DFT results

Task: estimate the DFT-r2SCAN result for the Sn(Ga) defect (site 3 of 4) in Ga₂AlAsSb₂ in No. 6 (1 in 8) (remark: doubtful).
Answer: substitutional energy 1.11 eV